With DFT (r2SCAN), we obtain for NiO4Sr2 (space group #227) a unit cell volume (Z = 8) of 853.4 Å³.
With r2SCAN+U, we obtain for PuCm6O12 (space group #148) a unit cell volume (hexagonal axes) of 864.7 Å³ and a number of atoms in the cell of 57.
Calculations on AuRbSSe2U (space group #12) with r2SCAN+rVV10 yield a unit cell volume of 655.9 Å³, a number of atoms in the cell of 24 and a volume per atom of 27.33 Å³.
With hybrid DFT (HSE06), we obtain for Be3HgZn2Te6 (space group Cm) a unit cell volume of 636.9 Å³, a number of atoms in the cell of 24 and a volume per atom of 26.54 Å³.
Calculations on La2Y3 (space group #166) with vdW-DF2 yield a unit cell volume (hexagonal axes, Z = 3) of 542.1 Å³.
With HSE12s, we obtain for MgZn8 (space group I4/mmm) a unit cell volume (Z = 2) of 288.3 Å³.
Calculations on Pb2AlNbO6 (space group Fm-3m) with DFT (PBEsol) yield a unit cell volume (40 atoms) of 479.1 Å³ and a volume per atom of 11.98 Å³.
With PET-OMat-S (machine-learned potential), we obtain for CoNiSi4 (space group #123) a unit cell volume (6 atoms) of 77.65 Å³.
Calculations on Cl4HgIn2Pb (space group #12) with PET-OMat-S (machine-learned potential) yield a unit cell volume (16 atoms) of 519.0 Å³.
With PET-OMAD-S (machine-learned potential), we obtain for half-Heusler TiNiSn (space group F-43m) a unit cell volume (Z = 4) of 202.2 Å³.
Calculations on demicheleite-(Cl) (BiClS) with PBE+D3(BJ) yield a unit cell volume (Z = 4) of 303.3 Å³.
Calculations on NbW3S8 (space group P-6m2) with GFN1-xTB (tight binding) yield a unit cell volume (12 atoms) of 203.2 Å³.
Calculations on BeCd3Se4 (space group #121) with DFT (PBEsol) yield a unit cell volume (16 atoms) of 395.7 Å³.
With DFT (r2SCAN), we obtain for Au3PdSr6 (space group #11) a unit cell volume of 688.0 Å³ and a number of atoms in the cell of 20.
With DFT (PBEsol), we obtain for CuHfLiSn4Ti (space group #25) a unit cell volume of 151.8 Å³ and a number of atoms in the cell of 8.
With DFT-LDA, we obtain for Sc2Cd3SnO8 (space group Cm) a unit cell volume of 374.3 Å³ and a number of atoms in the cell of 28.
With MACE-MPA-0+D3(BJ) (machine-learned potential), we obtain for Br2Cl3Na5 (space group #12) a unit cell volume of 468.5 Å³ and a number of formula units Z of 2.
Calculations on Cd2Mg3S3Se3Zn (space group #8) with DFT (r2SCAN) yield a unit cell volume (24 atoms) of 591.0 Å³ and a volume per atom of 24.63 Å³.
Calculations on ordered Hg0.75Zn0.25F (space group #14) with r2SCAN+rVV10 yield a unit cell volume of 513.3 Å³ and a number of atoms in the cell of 32.
With rVV10, we obtain for C8H4N2 (space group #14) a unit cell volume (28 atoms) of 306.3 Å³.
With DFT (PBEsol), we obtain for ZrGaGe2 (space group I4/mmm) a unit cell volume of 139.1 Å³, a number of formula units Z of 2 and a volume per atom of 17.38 Å³.
Calculations on ordered AlP0.375As0.625 (space group #3) with MACE-MPA-0+D3(BJ) (machine-learned potential) yield a unit cell volume of 347.3 Å³, a number of atoms in the cell of 16 and a volume per atom of 21.71 Å³.
Calculations on ordered Hf0.5Zr0.5GeO4 (space group #3) with DFT (PBEsol) yield a unit cell volume of 149.3 Å³ and a number of atoms in the cell of 12.
Calculations on diamond-cubic Ge with DFT (PBE) yield a unit cell volume of 191.1 Å³, a number of atoms in the cell of 8 and a volume per atom of 23.89 Å³.